DFT results

crystal	space group	system	theory	remark	result
LiSi2N3	Cmc2_1, orthorhombic	oxygen substituting for nitrogen, crystallographic site 4a located at 0, 0.23, 0.57	r2SCAN with HSE06 band edges	-	FWHM at 300 K of the luminescence from hole capture by a centre of charge -1 0.90 eV
cristobalite-like germanium diselenide	I-42d, tetragonal	nitrogen substituting for selenium	HSE06	further charges may be stable	emission bandwidth at 300 K for electron capture by a center of charge 0 0.42 eV
Ga3AlO6	R-3	Ga vacancy, site 6c at 0 0 0.32	r2SCAN with HSE06 band edges	-	emission bandwidth at 300 K for electron capture by a center of charge -2 0.75 eV
CsNaTe	P4/nmm	F on Te's site	r2SCAN+rVV10 with HSE06 band edges	-	FWHM at 300 K of the luminescence from hole capture by a centre of charge 0 0.37 eV
Li7TaO6	R3, rhombohedral	nickel substituting for lithium, 9b position, fractional coordinates 0.02, 0.73, 0.56	r2SCAN with HSE06 band edges	-	FWHM at 300 K of the luminescence from hole capture by a centre of charge 0 0.79 eV
Mg2SeS	R-3m, rhombohedral	sulfur vacancy defect	r2SCAN with HSE06 band edges	-	FWHM at 300 K of the luminescence from hole capture by a centre of charge +1 0.51 eV
Ag2Ti4O9	C2/m	Cl on O's site, site 4i at 0.48 0 0.14	r2SCAN with HSE06 band edges	-	FWHM at 300 K of the luminescence from hole capture by a centre of charge 0 0.52 eV
double perovskite Sr2NdTaO6	-	neodymium antisite on the strontium site	r2SCAN with HSE06 band edges	further charges may be stable	FWHM at 300 K of the luminescence from hole capture by a centre of charge 0 0.64 eV
Ge3SiO8	P3_221, trigonal	aluminum substituting for silicon	DD-RSH-CAM	further charges may be stable	emission bandwidth at 300 K for electron capture by a center of charge 0 0.86 eV
Ca2Al2Hf2O9	Pbcn, orthorhombic	hafnium antisite on the calcium site	r2SCAN with HSE06 band edges	-	FWHM at 300 K of the luminescence from hole capture by a centre of charge +1 0.65 eV
Mg2HgZnSe4	I-42m, tetragonal	lithium substituting for mercury	r2SCAN+rVV10 with HSE06 band edges	further charges may be stable	emission bandwidth at 300 K for electron capture by a center of charge 0 0.44 eV
α-MoO3	Pnma	interstitial H	HSE06	further charges may be stable	FWHM at 300 K of the luminescence from hole capture by a centre of charge 0 0.55 eV
Bi3In5S12	C2/m	interstitial S	r2SCAN with HSE06 band edges	further charges may be stable	emission bandwidth at 300 K for electron capture by a center of charge +1 0.28 eV
Ge4SeS3	P-1, triclinic	nitrogen substituting for sulfur, Wyckoff position 2i (0.21, 0.69, 0.15)	HSE06	further charges may be stable	emission bandwidth at 300 K for electron capture by a center of charge 0 0.39 eV
rhombohedral yttrium oxyfluoride	-	oxygen vacancy defect	DD-RSH-CAM	further charges may be stable	FWHM at 300 K of the luminescence from hole capture by a centre of charge +1 0.82 eV
2H-WSe2	P63/mmc	W on Se's site	HSE06	-	emission bandwidth at 300 K for electron capture by a center of charge +1 0.16 eV
Ag2Ta4O11	R-3c, rhombohedral	nickel substituting for tantalum, 6b position, fractional coordinates 0, 0, 0	r2SCAN with HSE06 band edges	-	emission bandwidth at 300 K for electron capture by a center of charge -2 0.67 eV
Zn2GaO2N	Cmc2_1, orthorhombic	zinc vacancy defect	r2SCAN with HSE06 band edges	-	FWHM at 300 K of the luminescence from hole capture by a centre of charge -2 0.50 eV
KLaTe2	R-3m, rhombohedral	zirconium substituting for lanthanum	r2SCAN+rVV10 with HSE06 band edges	further charges may be stable	FWHM at 300 K of the luminescence from hole capture by a centre of charge 0 0.27 eV
geikielite (magnesium metatitanate)	R-3, rhombohedral	titanium antisite on the magnesium site	r2SCAN with HSE06 band edges	further charges may be stable	FWHM at 300 K of the luminescence from hole capture by a centre of charge +1 0.59 eV
garnet-type Ca3Zn3Te2O12	-	zinc vacancy defect	r2SCAN with HSE06 band edges	-	emission bandwidth at 300 K for electron capture by a center of charge -1 0.69 eV
α-tellurium dioxide	P4_12_12, tetragonal	oxygen vacancy defect	r2SCAN with HSE06 band edges	further charges may be stable	emission bandwidth at 300 K for electron capture by a center of charge +2 0.69 eV
monoclinic zirconium dioxide	-	fluorine substituting for oxygen, crystallographic site 4e, x/a = 0.43, y/b = 0.17, z/c = 0.66	r2SCAN with HSE06 band edges	further charges may be stable	FWHM at 300 K of the luminescence from hole capture by a centre of charge 0 0.56 eV
rubidium hexachloroplatinate(IV) (Rb2PtCl6)	Fm-3m, cubic	neodymium substituting for platinum	r2SCAN+rVV10 with HSE06 band edges	-	emission bandwidth at 300 K for electron capture by a center of charge 0 0.60 eV